Computed values

Y₃PdLiAg (space group I4/mmm) / MACE-MPA-0 (machine-learned potential) / cell volume V 566.2 Å³ / number of atoms in the cell 24 / volume per atom 23.59 Å³
FeCoPt₆ (space group I4/mmm) / SevenNet-0 (machine-learned potential) / cell volume V (Z = 2) 233.2 Å³ / volume per atom 14.58 Å³